Calculated properties

## V<sub>2</sub>Zn<sub>4</sub>O<sub>9</sub> (P2<sub>1</sub>), Zn self-interstitial (Zn<sub>i</sub>)
HSE06 results
(+2/+1) level relative to the valence band maximum: 2.43 eV
(+2/+1) level's depth below the conduction band minimum: 1.56 eV
(+1/0) level relative to the valence band maximum: 2.64 eV
(+1/0) level's depth below the conduction band minimum: 1.35 eV

## ZnAu<sub>5</sub>Cu<sub>2</sub> (I4/mmm)
r²SCAN results
magnitude of C<sub>Q</sub>(Zn): 2.20 MHz
highest zero-field quadrupole resonance frequency of the Zn nuclei: 0.661 MHz

## Sn<sub>3</sub>Rh<sub>2</sub>RuMg<sub>3</sub> (P-62m)
r²SCAN results
heat of formation: -0.37 eV/atom

## Ta3SeI4Br3 (P3m1)
r2SCAN+rVV10 results
energy spacing of the two uppermost valence bands: 0.00 eV

## AlKSi (P4/nmm)
r2SCAN+rVV10 results
heat of formation: -0.16 eV/atom

## Bi<sub>2</sub>PtNaCs (Cmcm)
r2SCAN+rVV10 results
heat of formation: -0.41 eV/atom

## Zn<sub>2</sub>GeSiP<sub>4</sub> (I-4), (001) facet, terminated by half a plane of ZnGe, with 2 P beneath, from the bulk band edges
r²SCAN results
E<sub>vac</sub> − E<sub>VBM</sub>: 4.74 eV

## Pt<sub>3</sub>CoO<sub>6</sub> (Cmmm)
r2SCAN+U results
band gap pressure coefficient: 11.6 meV/GPa
theoretical hydrostatic deformation potential of the gap (dE_g/dlnV): -2.56 eV
theoretical direct-gap volume deformation potential a<sub>V</sub>: -2.58 eV
slope of ln(magnetic moment) vs. ln(volume): 0.01
K: 221 GPa

## C<sub>12</sub>H<sub>12</sub>F<sub>4</sub>O<sub>8</sub>Zn (P-1), p-type transport
r2SCAN + SOC results
remark: The holes are so heavy that they may hop rather than move in bands, which the calculation assumes
thermoelectric power at 900 K and a carrier density of 1e+18 cm⁻³: 825 μV/K
thermoelectric power at 900 K and a carrier density of 1e+19 cm⁻³: 627 μV/K
thermoelectric power at 900 K and a carrier density of 1e+20 cm⁻³: 429 μV/K
thermoelectric power at 900 K and a carrier density of 1e+21 cm⁻³: 241 μV/K

## CuZr<sub>4</sub>As (P4/mcc)
r²SCAN results
nearest-neighbour spacing d(As–As): 2.73 Å
nearest-neighbour spacing d(Cu–Cu): 2.73 Å
Zr–Cu nearest-neighbor distance: 2.81 Å

## SnZrHfSe<sub>6</sub> (P3m1)
MACE-MPA-0 (machine-learned potential) results
remark: doubtful: it relaxed to a cell whose proportions differ from the given one's by over 8%
heat of formation: -0.76 eV/atom

## InPtAu<sub>2</sub> (I-4m2)
r²SCAN results
absorption cross section per unit volume of a small sphere in water from 400 to 700 nm: 18 μm²/μm³
absorption cross section per unit volume of a small sphere in water from 700 to 1350 nm: 5.6 μm²/μm³

## SmOF (samarium oxyfluoride) (R-3m), 300 K
r²SCAN results
κ<sub>L</sub>,a: 8.6 W/m-K
lattice contribution to the b-axis thermal conductivity: 8.6 W/m-K
lattice thermal conductivity along the c axis: 5.6 W/m-K

## NaBe<sub>2</sub>(BO<sub>3</sub>)F<sub>2</sub> (NBBF) (C2), vacancy-mediated Na self-diffusion, ion charge: 1, path: the easiest
r2SCAN on a learned potential's paths results
migration barrier E<sub>m</sub>: 0.71 eV

## Zn2SnSiN4 (Pmn21)
r²SCAN results
band gap pressure coefficient: 28.0 meV/GPa
theoretical hydrostatic deformation potential of the gap (dE_g/dlnV): -5.09 eV
theoretical direct-gap volume deformation potential a<sub>V</sub>: -5.09 eV
K: 182 GPa

## Y<sub>6</sub>C<sub>2</sub>TeSe<sub>3</sub> (C2/m)
r²SCAN results
mean imaginary part of the interband dielectric function from 800 to 2500 nm: 7.6